First-principles data

- In6Sn (R-3): DFT (r2SCAN) formation energy per atom 0.02 eV/atom
- amorphous In54Sn46 oxide: r²SCAN+rVV10 (remark: a learned potential made the glass; this method failed its lab check; its conductivities tend to be low) κ$_{AF}$ at 600 K 0.911 W/(m K)
- monoclinic PtInF$_{6}$ (C2/m): rVV10 softest optical mode frequency at q = 0 (negative if unstable) 61.44 cm⁻¹
- tetragonal Mg$_{4}$LaZn$_{3}$ (P4/mmm): PET-MAD-S 1.6 (machine-learned potential) formation energy per atom -0.18 eV/atom
- orthorhombic ordered W$_{0.75}$Mo$_{0.25}$C (Pmm2): DFT-PBEsol computed VBM–CBM gap 0.00 eV
- triclinic C$_{14}$H$_{14}$OSe (P$\bar{1}$): r²SCAN + SOC valence-band spin splitting 0.00 meV, valence-band spin-splitting strength α$_{v}$ 0.00 eV Å, CB spin splitting 0.00 meV, conduction-band spin-splitting coefficient α 0.00 eV Å
- L10 CoNi: DFT (r2SCAN) formation energy per atom -0.01 eV/atom
- fcc Pt(111) deposited on monoclinic V$_{2}$O$_{5}$(001): r²SCAN+rVV10 (remark: this method failed a lab check: work of separation) work per unit area to separate the interface into two free surfaces 0.712 J m-2
- hexagonal MnAs(10$\bar{1}$1) on a SiO$_{2}$(001) [P4$_{1}$2$_{1}$2] substrate: r²SCAN+rVV10 with HSE06 band edges (remark: this method failed a lab check: a barrier's change between two metals on one substrate) n-SBH 3.12 eV, p-SBH 4.43 eV
- tetragonal Ni$_{5}$InSi (P4/mmm): DFT (r2SCAN) closest Ni–Si contact distance 2.26 Å, closest Ni–In contact distance 2.62 Å
- tetragonal CaRhIn$_{5}$ (P4/mmm): DFT (r2SCAN) width of the hyperbolic region 0.00 eV, absorptive part ε$_{2}$ of the interband dielectric function averaged from 800 to 2500 nm 39
- rhombohedral Ca$_{2}$Zr$_{7}$O$_{16}$ (R$\bar{3}$): DD-r²SCANH with spin-orbit coupling computed VBM–CBM gap 6.36 eV
- trigonal YZrIrO$_{6}$ (P$\bar{3}$1c): hybrid DFT (HSE06) computed VBM–CBM gap 1.58 eV
- sapphire (Al$_{2}$O$_{3}$), Cl$_{\mathrm{O}}$-Si$_{\mathrm{Al}}$ associate: hybrid DFT (HSE06) binding energy E$_{b}$ (Fermi energy at the valence band edge, positive if bound) -0.44 eV, binding energy E$_{b}$ (Fermi energy at mid-gap, positive if bound) -0.44 eV, binding energy E$_{b}$ (neutral pair from neutral constituents, positive if bound) 3.15 eV
- orthorhombic Ca$_{3}$Rh (Pnma): DFT (r2SCAN) reflectance at a wavelength of 450 nm 49 %, reflectance at a wavelength of 550 nm 51 %, reflectance at a wavelength of 633 nm 54 %, reflectance at a wavelength of 650 nm 54 %
- triclinic Co$_{2}$Ni$_{5}$Ir$_{2}$ (P$\bar{1}$): DFT (r2SCAN) plasma energy ħω_p 4.22 eV, √⟨v_F²⟩ 2.79 ×10⁵ m/s, resistivity–mean free path product (ρλ) 9.53 ×10⁻¹⁶ Ω m², ω$_{p}$,min 3.65 eV, maximum plasma energy ħω_p 4.74 eV, ρλ along the most favorable axis 8.17 ×10⁻¹⁶ Ω m²
- rhombohedral TiV$_{2}$MoO$_{6}$ (R3), +2.4% biaxial strain in the (11-20) plane: DFT (r2SCAN) (remark: doubtful; without LO-TO splitting) highest Γ-point phonon frequency 599 cm⁻¹
- amorphous B$_{0.9}$La$_{0.1}$O$_{1.5}$ gate dielectric on GaN: r²SCAN with hybrid band edges (remark: a learned potential made the glass) hole tunneling barrier 1.63 eV
- trigonal Hf$_{2}$Pt$_{2}$Se$_{7}$Te (P3m1): rVV10 arithmetic mean of the Voigt and Reuss shear moduli 23.37 GPa, E$_{VRH}$ 58.74 GPa, elastic constant C$_{11}$ 120.0 GPa, elastic constant C$_{12}$ 33.66 GPa, elastic constant C$_{13}$ 21.24 GPa, elastic constant C$_{33}$ 35.99 GPa
- monoclinic Hf$_{6}$C$_{5}$(131) surface (C2/m), top layer Hf$_{6}$C$_{5}$, then Hf$_{6}$C$_{5}$: DFT (r2SCAN) work function Φ 3.54 eV
- triclinic SrCa$_{2}$CuF$_{8}$ (P$\bar{1}$): DFT (r2SCAN) single-crystal elastic constant C45 -2.4 GPa, single-crystal elastic constant C46 -2.4 GPa, single-crystal elastic constant C56 1.7 GPa
- Ba2Pd5Zn12 (R-3m): DFT (r2SCAN) interband imaginary permittivity ε″ at 3 eV 8.3, interband imaginary permittivity ε″ at 5 eV 4.8
- La3Ni2Si3 (Cmcm): DFT (r2SCAN) electronic density of states at the Fermi level N(E$_{F}$) 0.53 per eV per atom
- triclinic Ba$_{5}$Zr$_{2}$N$_{6}$ (P$\bar{1}$): DFT (r2SCAN) m$_{h}$ at 18° to [001] 3.8 m₀, valence-band hole effective mass at an angle of 11° to the reciprocal axis a* 4.8 m₀, hole effective mass at 21° from [011] 18 m₀
- tetragonal AlSb (P4$_{2}$/mnm): HSE06 + SOC intrinsic carrier density at 600 K 4e+14 cm^-3, intrinsic carrier density at 900 K 3.3e+16 cm^-3
- triclinic C$_{20}$H$_{18}$Br$_{2}$O$_{4}$ (P$\bar{1}$): r²SCAN+rVV10 formation energy per atom -0.19 eV/atom
- orthorhombic Ti$_{11}$Co$_{4}$Pd$_{9}$ (Cmmm): DFT (r2SCAN) closest Ti–Co contact distance 2.38 Å, closest Ti–Pd contact distance 2.66 Å, closest Co–Pd contact distance 2.70 Å
- rhombohedral La$_{2}$Pd$_{6}$Al (R$\bar{3}$m): DFT (r2SCAN) V$_{zz}$(La) -1.13 ×10²¹ V/m², asymmetry parameter η of the La EFG tensor 0.00, La quadrupolar coupling magnitude 5.63 MHz, highest NQR transition frequency for La 1.21 MHz, V$_{zz}$(Pd) -10.6 ×10²¹ V/m², asymmetry parameter η of the Pd EFG tensor 0.78
- tetragonal Ba$_{8}$ZrTi$_{7}$O$_{24}$ (I4mm), neutral V$_{\mathrm{Zr}}$, Zr-rich: DFT (r2SCAN) change in net magnetisation 0.0 μ_B
- orthorhombic CsCdP$_{3}$O$_{9}$ (Pnma), V$_{\mathrm{Cs}}$: r²SCAN with HSE06 band edges (remark: further charges may be stable) zero-phonon line (ZPL) for electron capture at q = 0 4.69 eV, relaxation energy E$_{rel}$ (electron capture, initial charge 0) 1.53 eV, mean energy of the phonons coupled to electron capture by a center of charge 0 79 meV, classical nonradiative multiphonon (NMP) barrier for electron capture in charge state 0 1.64 eV, emission peak energy for radiative electron capture in charge state 0 3.16 eV, PL band width W(300 K) for electron capture by the 0 state 0.86 eV
- Sc2MgPd2 (P4/mbm): DFT (r2SCAN) unscreened Drude plasma energy 3.93 eV, lowest principal unscreened plasma frequency 2.63 eV, lowest bulk plasmon energy 11.66 eV, negative of the ratio of the real to the imaginary part of the permittivity at 633 nm 0.51, solar absorptance of an opaque sample 37 %, visible light transmittance of a 10 nm film 36 %
- antifluorite Mg$_{2}$Si(110) deposited on orthorhombic GeF$_{2}$(011): r²SCAN+rVV10 work per unit area to separate the interface into two free surfaces 1.04 J m-2, shortest nearest-neighbor distance across the interface 1.85 Å, interface dipole -0.749 eV